Calculated properties

| crystal | space group | case | functional | remark | result |
|---|---|---|---|---|---|
| non-crystalline Zr–Nb–O (18.7 at.% Zr, 12.5 at.% Nb and 68.8 at.% O) | - | - | r2SCAN+rVV10 | a learned potential made the glass | vibrational entropy (300 K) 2.29 k_B per atom; zero-point energy 69.8 meV/atom |
| Si3CO8 | C2 | - | PBEsol | - | direction-averaged optical dielectric constant 2.592; coefficient of linear expansion at 300 K averaged over the three principal axes 12.80 ppm/K; mode-averaged Grüneisen parameter at T = 300 K 0.607; isobaric heat capacity at 300 K 171.8 J/(mol K); entropy (298.15 K) 159.1 J/(mol K); mean long-wavelength refractive index 1.610 |
| TiTa2Al2 | P4/mbm | - | r2SCAN | - | distance to the convex hull 110 meV/atom; cohesive energy 5.80 eV per atom; electronic DOS g(E_F) 0.55 per eV per atom; Sommerfeld constant without mass enhancement 6.50 mJ/(mol K²); crystallographic density D_x 9.19 g/cm^3; energy of formation including the spin-orbit interaction -0.249 eV per atom |
| ordered Hg0.5Cd0.5S0.5Te0.5 | R3m, No. 160 | - | PET-OMAD-S (machine-learned potential) | - | lowest optical phonon frequency at Γ (imaginary shown as negative) 19.55 cm-1; coefficient of linear expansion at 300 K averaged over the three principal axes 4.852 ppm/K; mode-averaged Grüneisen parameter at T = 300 K 0.496; isobaric heat capacity at 300 K 48.10 J/(mol K); entropy (298.15 K) 92.82 J/(mol K) |
| Ca3Ag2Zn4 | C2/m, No. 12 | - | r2SCAN | - | distance to the convex hull 46 meV/atom; cohesive energy 2.25 eV per atom; electronic DOS g(E_F) 0.52 per eV per atom; Sommerfeld constant without mass enhancement 10.98 mJ/(mol K²); crystallographic density D_x 4.96 g/cm^3 |
| spinel HgCr2S4 | - | - | r2SCAN | - | vibrational entropy at 50 K 21.0 J/(mol K); vibrational entropy at 100 K 58.1 J/(mol K); vibrational entropy at 200 K 134.4 J/(mol K); vibrational entropy at 298 K 192.5 J/(mol K); vibrational entropy at 600 K 307.3 J/(mol K); vibrational entropy at 1000 K 394.8 J/(mol K) |
| SrTeO4 | Pbcn | - | r2SCAN | - | Cv (T = 50 K) 22.2 J/(mol K); Cv (T = 100 K) 51.6 J/(mol K); Cv (T = 200 K) 90.6 J/(mol K); Cv (T = 298 K) 112.8 J/(mol K); Cv (T = 600 K) 138.0 J/(mol K); Cv (T = 1000 K) 145.2 J/(mol K) |
| Hf6Sn2Ge | P-62m, No. 189 | - | r2SCAN | - | distance to the convex hull 0.0 meV/atom; cohesive energy 5.92 eV per atom; electronic DOS g(E_F) 0.33 per eV per atom; Sommerfeld constant without mass enhancement 7.02 mJ/(mol K²); crystallographic density D_x 12.06 g/cm^3; energy of formation including the spin-orbit interaction -0.521 eV per atom |
| GdMgZn2 | Fm-3m, No. 225 | - | r2SCAN | - | distance to the convex hull 0.0 meV/atom; cohesive energy 2.51 eV per atom; electronic DOS g(E_F) 0.33 per eV per atom; Sommerfeld constant without mass enhancement 3.08 mJ/(mol K²); crystallographic density D_x 6.52 g/cm^3 |
| Sr3Pt3In | C2/m, No. 12 | - | r2SCAN | - | distance to the convex hull 53 meV/atom; cohesive energy 4.41 eV per atom; electronic DOS g(E_F) 0.36 per eV per atom; Sommerfeld constant without mass enhancement 5.95 mJ/(mol K²); crystallographic density D_x 8.73 g/cm^3; energy of formation including the spin-orbit interaction -0.819 eV per atom |
| Sc2MoN4 | Pmma, No. 51 | - | PET-MAD, harmonic, on a structure that the potential relaxed and DFT didn't | - | upper-to-lower edge frequency ratio of the lowest phonon band gap (machine-learning potential, 1 if no gap) 1.01; zero-point energy from a machine-learned potential 73.2 meV/atom; vibrational entropy at 298 K from a machine-learning potential 115.5 J/(mol K) |
| ScCoCu | Imma, No. 74 | - | r2SCAN | - | distance to the convex hull 43 meV/atom; cohesive energy 4.43 eV per atom; electronic DOS g(E_F) 0.48 per eV per atom; Sommerfeld constant without mass enhancement 3.42 mJ/(mol K²); crystallographic density D_x 6.53 g/cm^3 |
| La3Ge7 | Cmmm, No. 65 | - | r2SCAN | - | distance to the convex hull 141 meV/atom; cohesive energy 4.44 eV per atom; electronic DOS g(E_F) 0.46 per eV per atom; Sommerfeld constant without mass enhancement 10.8 mJ/(mol K²); crystallographic density D_x 6.50 g/cm^3 |
| BaSi7P10 | P1, No. 1 | - | r2SCAN | - | vibrational entropy at 50 K 31 J/(mol K); vibrational entropy at 100 K 106 J/(mol K); vibrational entropy at 200 K 266 J/(mol K); vibrational entropy at 298 K 401 J/(mol K); vibrational entropy at 600 K 682 J/(mol K); vibrational entropy at 1000 K 905 J/(mol K) |
| YRuIr | Imma | +3% biaxial strain in the (001) plane, other dimensions held | PBEsol+DMFT | - | Sommerfeld coefficient γ 9.348 mJ/(mol K²) |
| Ir2CoGa | P4/mmm, No. 123 | - | r2SCAN | - | distance to the convex hull 74 meV/atom; cohesive energy 5.60 eV per atom; electronic DOS g(E_F) 0.69 per eV per atom; Sommerfeld constant without mass enhancement 6.48 mJ/(mol K²); crystallographic density D_x 15.9 g/cm^3; energy of formation including the spin-orbit interaction -0.125 eV per atom |